First-principles data

Formula & Symmetry & Method & Remark & Result \\
\hline
Rb$_{3}$MnRh$_{2}$Sn$_{4}$O$_{14}$ & P$\bar{1}$, triclinic & r2SCAN & - & bulk elastic modulus 67 GPa \\
ordered Cd$_{0.5}$Zn$_{0.5}$Te & Cm, monoclinic & r²SCAN + SOC & - & thermopower of the undoped material at 600 K assuming DOS-proportional scattering -998 μV K⁻¹; thermopower of the undoped material at 900 K assuming DOS-proportional scattering -667 μV K⁻¹ \\
Li4H16As3PC4O12 & P1 & r²SCAN+D3(BJ) & doubtful: the cell isn't fully relaxed & average volume per atom 10.2 Å^3/atom \\
ordered W$_{0.75}$Mo$_{0.25}$B & Imm2, orthorhombic & r2SCAN & - & W 5d partial density of states at the Fermi level per eV per W atom 0.46; Mo 4d partial density of states at the Fermi level per eV per Mo atom 0.57; B 2p partial density of states at the Fermi level per eV per B atom 0.072 \\